Simulation summary

crystal; space group; theory; result
NaLiPaI₆; P3̄1c, trigonal; r2SCAN+rVV10; "quadrupole coupling size (Li) 0.0050 MHz; highest NQR line (Li) 0.0025 MHz; field gradient Vzz (I) -12.4 ×10²¹ V/m²; field gradient's asymmetry (I) 0.94; quadrupole coupling size (I) 207 MHz; highest NQR line (I) 55.2 MHz"
Sc₃AgS; Cmcm, orthorhombic; HSE06; calculated band gap 0.0 eV
Ti2NiZn; P4mm; r2SCAN; "reflectance (450 nm) 50 %; reflectance (550 nm) 60 %; reflectance (633 nm) 55 %; reflectance (650 nm) 56 %"
C₁₂H₁₂CdCl₂N₂O₂; P1̄, triclinic; r2SCAN+rVV10; calculated least direct gap 3.09 eV